First-principles data

1. Ca2AuZn3 [Cm]: G0W0 from r²SCAN lifetime of electrons at 2 eV by G0W0 5.9 fs, inelastic mean free path of electrons at 2 eV by G0W0 2.2 nm, inelastic mean free path of electrons at 5 eV by G0W0 0.4 nm, lifetime of holes at 2 eV by G0W0 3.0 fs, inelastic mean free path of holes at 2 eV by G0W0 2.22 nm
2. Ir2Si [Pnma]: G0W0 from r²SCAN lifetime of electrons at 2 eV by G0W0 6.4 fs, inelastic mean free path of electrons at 2 eV by G0W0 3.1 nm, inelastic mean free path of electrons at 5 eV by G0W0 1.8 nm, lifetime of holes at 2 eV by G0W0 6.2 fs, inelastic mean free path of holes at 2 eV by G0W0 1.4 nm
3. tantalum trifluoride [Immm], start: r²SCAN: G0W0 from r²SCAN lifetime of electrons at 2 eV by G0W0 1.5 fs, inelastic mean free path of electrons at 2 eV by G0W0 1.1 nm, lifetime of holes at 2 eV by G0W0 1.3 fs, inelastic mean free path of holes at 2 eV by G0W0 0.9 nm, inelastic mean free path of electrons at 5 eV by G0W0 0.4 nm
4. Y5SbTe4 [I4/mmm], start: r²SCAN: G0W0 from r²SCAN lifetime of electrons at 2 eV by G0W0 3.4 fs, inelastic mean free path of electrons at 2 eV by G0W0 1.3 nm, lifetime of holes at 2 eV by G0W0 11.1 fs, inelastic mean free path of holes at 2 eV by G0W0 5.6 nm, inelastic mean free path of electrons at 5 eV by G0W0 0.6 nm
5. TiWC2 [P6_3/mmc]: G0W0 from r²SCAN lifetime of electrons at 2 eV by G0W0 12.5 fs, inelastic mean free path of electrons at 2 eV by G0W0 4.3 nm, inelastic mean free path of electrons at 5 eV by G0W0 1.0 nm, lifetime of holes at 2 eV by G0W0 14.0 fs, inelastic mean free path of holes at 2 eV by G0W0 8.2 nm